First-principles data

Hf6BAs2 [P-62m] / r²SCAN / permittivity at 633 nm (ε1): 3.2 / permittivity at 633 nm (ε2): 29
A15 Mo3Ge [Pm-3n] / r²SCAN / permittivity at 633 nm (ε1): 8.2 / permittivity at 633 nm (ε2): 32
SnAuSc4N [Cmcm] / r²SCAN / permittivity at 633 nm (ε1): 6.1 / permittivity at 633 nm (ε2): 16
ZnAg2Ca2 [P4/mbm] / r²SCAN / permittivity at 633 nm (ε1): -14 / permittivity at 633 nm (ε2): 7.5
K4MgCdSn2 [P-6m2] / r²SCAN / permittivity at 633 nm (ε1): 12 / permittivity at 633 nm (ε2): 17
Mg5Pd6Sb [Cmmm] / r²SCAN / permittivity at 633 nm (ε1): -7.4 / permittivity at 633 nm (ε2): 7.8
Ga2Ta [Cmcm] / r²SCAN / permittivity at 633 nm (ε1): 9.0 / permittivity at 633 nm (ε2): 20
CaPd10P3 [Fm-3m] / r²SCAN / permittivity at 633 nm (ε1): -5.7 / permittivity at 633 nm (ε2): 18
Ba3Ag2Au4 [C2/m] / r²SCAN / permittivity at 633 nm (ε1): -3.5 / permittivity at 633 nm (ε2): 13
AlMgCa2 [P4/mmm] / r²SCAN / permittivity at 633 nm (ε1): -8.1 / permittivity at 633 nm (ε2): 13
PtFeTi2 [P4/mmm] / r²SCAN / permittivity at 633 nm (ε1): -1.0 / permittivity at 633 nm (ε2): 19
Ti2BaAs2 [I4/mmm] / r²SCAN / permittivity at 633 nm (ε1): 6.9 / permittivity at 633 nm (ε2): 6.7
Fe8As [I4/mmm] / r²SCAN / permittivity at 633 nm (ε1): -4.2 / permittivity at 633 nm (ε2): 22
Au2RhZr [P4/nmm] / r²SCAN / permittivity at 633 nm (ε1): 9.2 / permittivity at 633 nm (ε2): 18
SnZnBa [P63/mmc] / r²SCAN / permittivity at 633 nm (ε1): -2.6 / permittivity at 633 nm (ε2): 14
Al5PtZr [P4/mmm] / r²SCAN / permittivity at 633 nm (ε1): 0.68 / permittivity at 633 nm (ε2): 18
IrY3C4 [C2/m] / r²SCAN / permittivity at 633 nm (ε1): -1.8 / permittivity at 633 nm (ε2): 13
Ni12Er2P7 [P-6] / r²SCAN / permittivity at 633 nm (ε1): -0.10 / permittivity at 633 nm (ε2): 14
CuPd9Zr2 [P4/mmm] / r²SCAN / permittivity at 633 nm (ε1): 18 / permittivity at 633 nm (ε2): 35
AlZn11Y [C2/m] / r²SCAN / permittivity at 633 nm (ε1): -3.5 / permittivity at 633 nm (ε2): 46
Al4Sc3Y [Pmma] / r²SCAN / permittivity at 633 nm (ε1): 0.63 / permittivity at 633 nm (ε2): 23
Rh6Mg5Si [Cmmm] / r²SCAN / permittivity at 633 nm (ε1): -3.7 / permittivity at 633 nm (ε2): 16
Hf2Pt9In [P4/mmm] / r²SCAN / permittivity at 633 nm (ε1): 19 / permittivity at 633 nm (ε2): 40
In [Fm-3m] / r²SCAN / permittivity at 633 nm (ε1): -41 / permittivity at 633 nm (ε2): 16
CuMoTi2 [P4/mmm] / r²SCAN / permittivity at 633 nm (ε1): 5.6 / permittivity at 633 nm (ε2): 27
ScPdBa2O6 [Fm-3m] / r²SCAN / permittivity at 633 nm (ε1): 6.6 / permittivity at 633 nm (ε2): 1.2
InCaSb [Cmcm] / r2SCAN+rVV10 / permittivity at 633 nm (ε1): 19 / permittivity at 633 nm (ε2): 7.5
Nb2W3B2 [C2/m] / r²SCAN / permittivity at 633 nm (ε1): 0.79 / permittivity at 633 nm (ε2): 26
Au2PdSb4 [C2/m] / r²SCAN / permittivity at 633 nm (ε1): -16 / permittivity at 633 nm (ε2): 26
Sc6C2ON2 [C2/m] / r²SCAN / permittivity at 633 nm (ε1): 6.5 / permittivity at 633 nm (ε2): 8.9
OsPr3 [Pnma] / r²SCAN / permittivity at 633 nm (ε1): 0.09 / permittivity at 633 nm (ε2): 24
YSc3Ru2 [P4/mmm] / r²SCAN / permittivity at 633 nm (ε1): 0.37 / permittivity at 633 nm (ε2): 13